Simulation summary

Compound & Symmetry & Method & Net moment [μB/atom] \\
\hline
trigonal RbCaNpBr6 & #163 & r2SCAN+U & 0.44 \\
MnCo3Al2 & P-3m1 & AM05 & 0.68 \\